First-principles data

PBE run on Sc3Ni2Si4 [P-62m] finished: magnetic moment per formula unit = 0.00 μB
r2SCAN run on LaCu [Pnma] finished: net magnetic moment = 0.00 μB/formula unit